{"formula": "Y4MgAgAl2", "sg": "R-3m", "xc": "r2SCAN meta-GGA", "V/N [A^3/atom]": 24.6}